Computed values

| formula | space group | method | result |
|---|---|---|---|
| monoclinic Sb2B4O8(C2O4) | C2/c, No. 15 | r2SCAN+rVV10 | cell volume V 1021 Å³; number of atoms in the cell 80 |
| Hf2Ru | P4/mmm | DFT-PBEsol | cell volume V (6 atoms) 107.9 Å³; volume per atom 17.98 Å³ |
| ThGeO4 | I41/amd | DFT-PBE | cell volume V 352.3 Å³; number of atoms in the cell 24; volume per atom 14.68 Å³ |
| orthorhombic KNaCd2BiAs | Imm2, No. 44 | HISS+SOC | unit cell volume (24 atoms) 703.6 Å³ |
| trigonal YbMn2Sb2 | P-3m1, No. 164 | DFT-r2SCAN | unit-cell volume (Z = 1) 128.0 Å³ |
| tetragonal Au2InGaS4 | I-4, No. 82 | DFT-r2SCAN | volume of the conventional unit cell 362.1 Å³; number of formula units Z 2 |
| orthorhombic Ba4Mg2In2Si3Ge | Fmm2, No. 42 | PET-MAD-S 1.6 (machine-learned potential) | unit-cell volume (48 atoms) 1476 Å³ |
| 3R-WS2 | - | DFT (LDA) | cell volume V (hexagonal axes, 9 atoms) 152.5 Å³ |